First-principles data

## Ti2CuGe (P4/mmm), -0.5% biaxial strain in the (001) plane
r2SCAN+rVV10+SOC results
density of states within about 0.2 eV of the Fermi level: 0.916 states/eV per atom
mean Fermi velocity: 2.755 10⁵ m/s
energy relative to the unstrained cell: 0.233 meV/atom
mean in-plane stress, positive in tension: -0.598 GPa

## tetragonal Al1 Co4 Ti5 (P4/mmm)
LDA results
remark: doubtful: it relaxed to a cell whose proportions differ from the given one's by over 8%
density of states within about 0.2 eV of the Fermi level: 1.219 states/eV per atom
largest spin moment on one atom: 0.000 μB

## tetragonal In1 Ni2 Pd1 (P4/mmm), ε_biax = -1% in the (001) plane
r²SCAN results
density of states within about 0.2 eV of the Fermi level: 0.731 states/eV per atom
mean Fermi velocity: 3.055 10⁵ m/s
spin polarisation near the Fermi level: -68.18 %
largest spin moment on one atom: 0.431 μB
energy relative to the unstrained cell: 1.737 meV/atom
mean in-plane stress, positive in tension: -2.038 GPa

## HfNb2C2 (R-3m)
r²SCAN results
density of states within about 0.2 eV of the Fermi level: 0.245 states/eV per atom
Drude plasma energy (mean over directions): 3.796 eV
Drude plasma energy (in the basal plane): 3.923 eV
Drude plasma energy (along c): 3.526 eV
resistivity times mean free path, ρλ (mean over directions): 20.68 10⁻¹⁶ Ω m²
resistivity times mean free path, ρλ (in the basal plane): 19.44 10⁻¹⁶ Ω m²

## Mg2RuCu (P4/mmm), +3% biaxial strain in the (110) plane
optB88-vdW results
density of states within about 0.2 eV of the Fermi level: 0.469 states/eV per atom
mean Fermi velocity: 4.319 10⁵ m/s
energy relative to the unstrained cell: 14.15 meV/atom
mean in-plane stress, positive in tension: 4.619 GPa

## hexagonal S1 Zr2 (P6_3/mmc)
HSE results
density of states within about 0.2 eV of the Fermi level: 0.305 states/eV per atom

## YTiRuAg (P4mm)
GGA-PBEsol results
density of states within about 0.2 eV of the Fermi level: 0.903 states/eV per atom
mean Fermi velocity: 3.018 10⁵ m/s
shear modulus (Hill average): 42.67 GPa
Young's modulus (Hill average): 114.5 GPa
elastic constant C11: 198.2 GPa
elastic constant C12: 75.08 GPa

## RuCo2Ga3 (P4/mmm)
GGA-PBEsol results
density of states within about 0.2 eV of the Fermi level: 0.501 states/eV per atom
shear modulus (Hill average): 96.11 GPa
Young's modulus (Hill average): 249.8 GPa
elastic constant C11: 294.8 GPa
elastic constant C12: 164.7 GPa
elastic constant C13: 158.4 GPa

## tetragonal As1 In1 Sc2 Y1 (P4/mmm)
r2SCAN+rVV10 results
density of states within about 0.2 eV of the Fermi level: 0.491 states/eV per atom

## monoclinic Ba3 Pd2 Zn4 (C2/m)
LDA results
density of states within about 0.2 eV of the Fermi level: 0.601 states/eV per atom

## YMnPdSi2 (I-4m2), (100) surface, 8.0 Å film
r²SCAN results
density of states within about 0.2 eV of the Fermi level: 0.395 states/eV per atom
spin polarisation near the Fermi level: 37.74 %
largest spin moment on one atom: 3.883 μB

## tetragonal Au2 Ni1 Sc3 (P4/mmm)
SCAN results
density of states within about 0.2 eV of the Fermi level: 0.606 states/eV per atom

## Mg2Hf2Sc (I4/mmm)
GGA-PBEsol results
density of states within about 0.2 eV of the Fermi level: 0.883 states/eV per atom
shear modulus (Hill average): 39.23 GPa
Young's modulus (Hill average): 98.83 GPa
elastic constant C11: 122.3 GPa
elastic constant C12: 37.03 GPa
elastic constant C13: 51.56 GPa

## Zr8Si (I4/mmm), (001) surface, 4.2 Å film
r²SCAN results
density of states within about 0.2 eV of the Fermi level: 1.143 states/eV per atom

## Ba2SrAu6 (P6/mmm), (10-10) surface, 14.3 Å film
r2SCAN+SOC results
density of states within about 0.2 eV of the Fermi level: 0.259 states/eV per atom

## NiAg2 (I4/mmm)
BEEF-vdW results
remark: doubtful: the average over energy may be far from the value at the Fermi level itself, and can even change the other way
density of states within about 0.2 eV of the Fermi level: 0.802 states/eV per atom
mean Fermi velocity: 3.828 10⁵ m/s

## NbVW2 (F-43m)
SOGGA results
density of states within about 0.2 eV of the Fermi level: 0.773 states/eV per atom
mean Fermi velocity: 5.973 10⁵ m/s
Drude plasma energy (mean over directions): 7.630 eV
resistivity times mean free path, ρλ (mean over directions): 6.229 10⁻¹⁶ Ω m²

## InHfTi2N4 (P2/m), +2.25% shear strain between [001] and [010]
LDA results
density of states within about 0.2 eV of the Fermi level: 0.485 states/eV per atom

## tetragonal B2 Nb3 (P4/mbm), uniaxial strain ∥ [110]: +2%
OFR2 results
density of states within about 0.2 eV of the Fermi level: 0.271 states/eV per atom

## tetragonal Cr8 Ga1 In1 (P4/m)
r2SCAN+SOC results
density of states within about 0.2 eV of the Fermi level: 0.101 states/eV per atom
largest spin moment on one atom: 2.353 μB
largest orbital moment on one atom, in size: 0.010 μB

## cubic Mn1 Ni7 (Fm-3m), ε_biax = -2.25% in the (001) plane
HSE results
remark: doubtful: the cells may be in different spin or electronic states, so their differences needn't come from the stated change
density of states within about 0.2 eV of the Fermi level: 0.415 states/eV per atom
spin polarisation near the Fermi level: -42.84 %
largest spin moment on one atom: 3.932 μB
energy relative to the unstrained cell: 4.196 meV/atom
mean in-plane stress, positive in tension: -5.109 GPa

## monoclinic Br4 Cl2 Rh1 Tl2 (C2/m)
GGA-PBEsol results
density of states within about 0.2 eV of the Fermi level: 0.700 states/eV per atom

## tetragonal Cu1 Ge2 Pd1 Sr1 (I-4m2), at 4 gigapascals
SG4 results
density of states within about 0.2 eV of the Fermi level: 0.469 states/eV per atom

## WPt2Cu (P4/mmm), -0.75% biaxial strain in the (100) plane
WC results
density of states within about 0.2 eV of the Fermi level: 0.458 states/eV per atom
mean Fermi velocity: 5.428 10⁵ m/s

## orthorhombic Ca2 Sc1 Se3 (Immm), cell parameters taken from Ca2LaSe3
rVV10 results
density of states within about 0.2 eV of the Fermi level: 0.585 states/eV per atom

## Ti5Ta (P-62m), (10-10) surface, 8.7 Å film
r2SCAN-L results
remark: doubtful: the cells may differ in a second way, such as a distortion that only some of them made, so their differences needn't come from the stated change
density of states within about 0.2 eV of the Fermi level: 1.671 states/eV per atom

## monoclinic Hf1 Ni1 Si2 Ta1(010) surface (C2/m), d_slab = 5.7 Å
GGA-PBEsol results
density of states within about 0.2 eV of the Fermi level: 0.835 states/eV per atom

## rhombohedral Hf1 S6 Sn1 V1 (R3)
r2SCAN+D3(BJ) results
density of states within about 0.2 eV of the Fermi level: 0.375 states/eV per atom

## orthorhombic As1 Pd1 Sb1 (Pmn2_1), ε_biax = +1.6% in the (001) plane
HSE results
density of states within about 0.2 eV of the Fermi level: 0.284 states/eV per atom
energy relative to the unstrained cell: 6.743 meV/atom
mean in-plane stress, positive in tension: 3.154 GPa

## monoclinic zirconium triselenide (P2_1/m), uniaxial strain ∥ [010]: -2%
rVV10 results
density of states within about 0.2 eV of the Fermi level: 0.091 states/eV per atom
energy relative to the unstrained cell: 3.597 meV/atom
uniaxial stress, positive in tension: -2.277 GPa

## Sc5Zn4Al (P4/mmm)
LDA results
density of states within about 0.2 eV of the Fermi level: 0.867 states/eV per atom

## tetragonal C1 Si2 (I4_1/amd)
SCAN results
density of states within about 0.2 eV of the Fermi level: 0.142 states/eV per atom